DFT results

Hf₂Zr₃SiCN₃ (Imm2) | PET-MAD-S 1.6 (machine-learned potential) | unit cell volume (20 atoms) 271.8 Å³ | volume per atom 13.59 Å³
InGa₂P₃ (P3m1) | DFT-PBEsol | unit cell volume 130.7 Å³ | number of atoms in the cell 6
Rh₅PtB₆ (R32) | DFT-PBEsol | cell volume V (hexagonal axes) 363.6 Å³ | number of formula units Z 3
CaCl2-type calcium dibromide (Pnnm) | r²SCANh | conventional cell volume 198.0 Å³ | number of formula units Z 2
Ta5Mo2 (R-3m) | DFT-r2SCAN | unit cell volume (hexagonal axes) 362.2 Å³ | number of atoms in the cell 21
BaMg₂O₃ (Immm) | DFT-r2SCAN | unit cell volume 158.7 Å³ | number of formula units Z 2
GaAl₅N₆ (P31m) | SevenNet-l3i5 (machine-learned potential) | unit cell volume (12 atoms) 129.6 Å³
β-Cu2P2O7 (C2/m) | DFT-PBE (remark: doubtful) | unit-cell volume 253.3 Å³ | number of atoms in the cell 22 | volume per atom 11.51 Å³
AuCuFe₂As₂ (P4̄m2) | DFT-PBE | unit-cell volume (6 atoms) 91.17 Å³
Sc14MgZr (Amm2) | DFT-r2SCAN | unit cell volume 787.2 Å³ | number of atoms in the cell 32
CeIrGe3 (I4mm) | DFT-r2SCAN | conventional cell volume (10 atoms) 196.5 Å³
LaMgPt (P6̄2m) | DFT-r2SCAN | unit cell volume 211.8 Å³ | number of atoms in the cell 9 | volume per atom 23.53 Å³
TaMo₂N (P4/nmm) | DFT-r2SCAN | unit cell volume (Z = 2) 105.6 Å³
Li2TiCl6 (R-3) | r²SCAN+rVV10 | unit cell volume (hexagonal axes, Z = 3) 564.3 Å³
U₁₀C₂S₃ (P3̄m1) | DFT-r2SCAN | volume of the conventional unit cell (15 atoms) 270.0 Å³
breithauptite (nickel monoantimonide) (P6₃/mmc) | BEEF-vdW | cell volume V (Z = 2) 71.53 Å³
WTaSTe₃ (Pm) | DFT-PBEsol | unit-cell volume 285.4 Å³ | number of formula units Z 2
Cs2AgYBr6 (Fm-3m) | DFT-HSE06 | volume of the conventional unit cell (Z = 4) 1462 Å³
RhCoAl₄ (P4/mmm) | DFT (LDA) | unit-cell volume 91.53 Å³ | number of formula units Z 1 | volume per atom 15.25 Å³
Pt₈In (I4/mmm) | DFT-r2SCAN | volume of the unit cell (18 atoms) 282.1 Å³ | volume per atom 15.67 Å³
SrAgSn3 (I4mm) | MACE-MPA-0 (machine-learned potential) | cell volume V (Z = 2) 290.6 Å³
Li5InN2Te (P4/mmm) | DFT (LDA) | unit-cell volume 140.8 Å³ | number of formula units Z 1 | volume per atom 15.65 Å³
ScCu₃Ga₂O₆ (C2/m) | DFT-r2SCAN | volume of the conventional unit cell (Z = 2) 275.6 Å³
NaCa₂Sn₂Bi (P4/mmm) | DFT-r2SCAN | unit cell volume (Z = 1) 170.3 Å³ | volume per atom 28.38 Å³